Task: estimate the PW91 result for ordered Cd$_{0.5}$Zn$_{0.5}$O (Pmc2$_1$).
Answer: cell volume (8 atoms) 113.7 Å³

Q: What does DFT (r2SCAN) give for Cs2RbBiF6 (Fm-3m)?
A: The unit cell volume (40 atoms) is 943.9 Å³.

Task: estimate the DFT (r2SCAN) result for 3R-CuLaO$_2$.
Answer: volume of the unit cell (hexagonal axes, 12 atoms) 217.0 Å³

Q: What does DFT (r2SCAN) give for Cu5Si (P4/mmm)?
A: The unit cell volume (6 atoms) is 70.20 Å³.

Q: What does DFT (r2SCAN) give for Er$_2$Ra$_3$O$_5$I$_2$ (I4/mmm)?
A: The cell volume (24 atoms) is 578.2 Å³.

Task: estimate the DFT (PBE) result for ZnPbSSe (P3m1).
Answer: conventional cell volume 347.7 Å³, number of formula units Z 3 and volume per atom 28.97 Å³

Task: estimate the DFT (r2SCAN) result for ZrScN$_2$ (I4$_1$/amd).
Answer: volume of the unit cell 187.0 Å³ and number of formula units Z 4

Task: estimate the DFT (r2SCAN) result for IrCu$_2$O$_4$ (P$\bar{1}$).
Answer: volume of the conventional unit cell (77 atoms) 790.0 Å³